Simulation summary

Calculations on GaNi4Ge3 (space group Cm, #8) with r2SCAN meta-GGA (remark: metallic, and in good metals electrons carry most of the heat) yield a ratio of bulk to shear moduli (K/G) of 2.21, a longitudinal wave speed cL of 5.48 km s⁻¹, a transverse wave speed cT of 2.91 km s⁻¹, a Debye sound velocity vD of 3.25 km s⁻¹, a Debye temperature θD of 410 K and an amorphous limit of the lattice thermal conductivity of 1.1 W/(m·K).
Calculations on Ta2ScYGe2 (space group P4mm, #99) with r2SCAN meta-GGA (remark: metallic, and in good metals electrons carry most of the heat) yield a ratio of bulk to shear moduli (K/G) of 2.04, a longitudinal wave speed cL of 4.69 km s⁻¹, a transverse wave speed cT of 2.55 km s⁻¹, a Debye sound velocity vD of 2.85 km s⁻¹, a Debye temperature θD of 312 K and an amorphous limit of the lattice thermal conductivity of 0.74 W/(m·K).